Simulation summary

1. orthorhombic lithium hexafluoroferrate, at 300 kelvin: r2SCAN+U frequency at which the normalised accumulated lattice thermal conductivity reaches 50% 58 1/cm, frequency at which the normalised accumulated lattice thermal conductivity reaches 90% 161 1/cm
2. Na3TeF (space group #166), Se incorporated on the Te sublattice, substitution level 1/7: hybrid DFT (HSE06) calculated largest spacing between adjacent energy levels near the Fermi level 3.214 eV, calculated gap between the highest occupied and lowest unoccupied levels 3.214 eV
3. KPt6AgB2 (space group #191): DFT (r2SCAN) plasma frequency 5.73 eV, √⟨v_F²⟩ 7.62 ×10⁵ m/s, ρλ 11.9 ×10⁻¹⁶ Ω m², lowest Drude plasma frequency 5.05 eV, ω_p,max 6.89 eV, best-axis ρλ 9.09 ×10⁻¹⁶ Ω m²
4. SrNiPdGa (space group #160): DFT (r2SCAN) main component V_zz of the EFG tensor at Ga 10.7 ×10²¹ V/m², EFG asymmetry parameter η at the Ga site 0.00, Ga quadrupolar coupling constant C_Q (absolute value) 44.2 MHz, max. NQR freq. (Ga) 22.1 MHz
5. Zr4NiGe(100) surface (space group #97), slab thickness = 6.5 Å: hybrid DFT (HSE06) calculated band gap 0.00 eV
6. Ba8Pd3Pt2 (space group #12): DFT (r2SCAN) cell volume per atom 41.9 Å³/atom
7. RuIrZnGa (space group #216): DFT (r2SCAN) lightness (L*) 67, CIELAB a* 0.00, yellowness (b*) -6, CIELAB chroma C* 6
8. YMgAl (space group #74): DFT (r2SCAN) 4d-projected electron count per Y site in the occupied bands 2.3, occupied Y 4d band center relative to the Fermi level -1.45 eV, 3p-projected electron count per Al site in the occupied bands 2.8, occupied Al 3p band center relative to the Fermi level -2.32 eV
9. La3Pd2Cu9 (space group #71): r2SCAN+rVV10 ρ 8.41 g/cm³, formation energy with respect to competing phases 60 meV atom⁻¹, cohesion energy 4.44 eV per atom, N(E_F) 0.37 per eV per atom
10. AgCuAl2Te4 (space group I-42m), electrons: HSE06 + SOC peak relaxation-time-normalized power factor at 300 K with S at least 100 μV K⁻¹ in absolute value 5.0 ×10¹⁰ W/(m K² s), peak relaxation-time-normalized power factor at 600 K with S at least 100 μV K⁻¹ in absolute value 18 ×10¹⁰ W/(m K² s), peak relaxation-time-normalized power factor at 900 K with S at least 100 μV K⁻¹ in absolute value 48 ×10¹⁰ W/(m K² s)
11. VMoFe2 (space group #123): DFT (r2SCAN) cell volume per atom 13.2 Å³/atom
12. CrIr5 (space group Cmmm): DFT (r2SCAN) main component V_zz of the EFG tensor at Cr 0.92 ×10²¹ V/m², EFG asymmetry parameter η at the Cr site 0.59, Cr quadrupolar coupling constant C_Q (absolute value) 3.33 MHz, max. NQR freq. (Cr) 1.76 MHz